Simulation summary

- CmAt2 [R3m, #160]: r2SCAN+rVV10 magnitude of the Cm spin magnetic moment with spin-orbit coupling 7.12 μB, net μ_spin (SOC) 7.85 μB per formula unit
- Zr3TaCo8 [R3m, #160]: DFT (r2SCAN) absolute local spin moment on Co including SOC 1.40 μB, net μ_spin (SOC) 8.87 μB per formula unit
- GdZrAu2Ga2 [P-6m2]: DFT (r2SCAN) absolute local spin moment on Gd including SOC 7.19 μB, absolute local spin moment on Zr including SOC 0.20 μB, net μ_spin (SOC) 7.81 μB per formula unit
- Fr2Cu3SnF12 [R-3m]: r2SCAN+U absolute local spin moment on Cu including SOC 0.80 μB, net μ_spin (SOC) 1.00 μB per formula unit